Computed values

BaRh2GeP(1 0 0) slab (I4mm), 4.0 Å thick layer | r²SCAN | work function 4.15 eV
La2Cu2Al(1 0 1) slab (C2/c) | r²SCAN | work function 3.19 eV
CaLaRh2N2(0 0 1) slab (P-4m2), terminated by half a layer of Ca, with RhN beneath | r²SCAN | work function 1.47 eV
HfZrAg(1 0 0) slab (I4mm), 6.4 Å thick layer | r²SCAN | work function 3.43 eV
SrCo2Ga2, (100) film, about 10 Å thick, with Sn for the outermost Ga | PBEsol | work function 3.59 eV
W3Tc (Fm-3m), (221) surface | r²SCAN | work function 4.35 eV
SmZnTl(11-21) slab (P63/mmc), terminated by half a layer of Sm, with ZnTl beneath | r²SCAN | work function 3.70 eV
ordered AlP0.5As0.5(11-20) slab (P-6m2), 7.3 Å thick layer | r²SCAN | work function 5.77 eV
LaMg2AuGa(1 1 2) slab (I4mm), Au-terminated, with LaMg2 beneath | r²SCAN | work function 3.54 eV
rhombohedral Mn5Al8(02-21) slab, Mn-terminated, with 2 Al (out of 3 Al) and 2 Al beneath | r²SCAN | work function 4.34 eV
Co3S4 (Fd-3m), (311) surface, ending in 2 S (out of 3 S) over S | r²SCAN | work function 5.37 eV
TiV3O8(0 0 1) slab (Cm), O-terminated, with O, VO and V beneath | r²SCAN | work function 4.87 eV
Li7Ge2(1 1 0) slab (Cmmm), Li-terminated, with Li and Ge beneath | r²SCAN | work function 2.88 eV
TaIr5(1 0 0) slab (Cmmm), 5.8 Å thick layer | BLYP | work function 4.24 eV
LaRh (Cmcm), (001) surface, ending in LaRh over LaRh | r²SCAN | work function 2.89 eV
NbNi4(1 1 0) slab (I4/m), nonmagnetic calculation | r²SCAN | work function 4.49 eV
Sr3Zn4Ge4(1 1 4) slab (Immm) | r²SCAN | work function 3.57 eV
NbRh2Al3(1 1 0) slab (P4/mmm), 4.2 Å thick layer | r2SCAN+SOC (remark: doubtful: the k-mesh, or the interpolation on it, may be too coarse) | work function 4.46 eV
SrCaAuAg(1 1 0) slab (F-43m), 10.5 Å thick layer | rVV10 | work function 2.90 eV
TaNbSi2As2(1 0 1) slab (P4mm), As-terminated, with Si beneath | r²SCAN | work function 5.02 eV
BaPtZn3(1 0 0) slab (I4mm), 4.4 Å thick layer | LDA (remark: doubtful: the cells may differ in a second way, such as a distortion that only some of them made, so their differences needn't come from the stated change) | work function 1.94 eV
Ti4Fe2As3, (010) film, about 11 Å thick ({10-10} on the underlying hexagonal axes) | PBEsol | work function 4.00 eV
Sr2LaPt(0 0 1) slab (P4/nmm), Sr-terminated, with Sr and Pt beneath | r²SCAN | work function 2.51 eV
CuAuSn (I4/mmm), (110) surface, ending in AuSn over Cu | r²SCAN | work function 4.44 eV
CoNbGe2(1 0 0) slab (P4/nmm), 12.9 Å thick layer | r²SCAN | work function 4.51 eV
A15 V3Ge (Pm-3n), (100) surface, ending in V over V2Ge | r²SCAN | work function 3.53 eV
Mg2NbRh3(0001) slab (P-3m1), Mg-terminated, with Rh beneath | r²SCAN | work function 3.57 eV
CeAg2Ge2 (I4/mmm), (101) surface, ending in Ag over Ge | r²SCAN | work function 4.47 eV
Fe2PdPt (P4/mmm), (212) surface | r²SCAN | work function 4.54 eV
Y3Mg2RhIr2In (Amm2), (010) surface, ending in Y over Ir | r²SCAN | work function 3.08 eV
FePt2Au(11-20) slab (R-3m), 4.1 Å thick layer | r²SCAN | work function 4.81 eV
Mn5Fe5Si6(0 1 0) slab (Amm2) | r²SCAN | work function 4.89 eV